Calculated properties

formula	space group	method	result
Sc2O2Se	P-3m1, trigonal	r²SCAN	unit cell volume (Z = 1) 71.60 Å³
Ir2SiGe3	Pm, monoclinic	r²SCAN	unit cell volume 100.5 Å³; number of formula units Z 1
SrPdAuSi2	F222	LDA	unit-cell volume (20 atoms) 366.1 Å³
Cs2CaSe2	Ibam, orthorhombic	PBEsol	volume of the conventional unit cell 808.7 Å³; number of formula units Z 4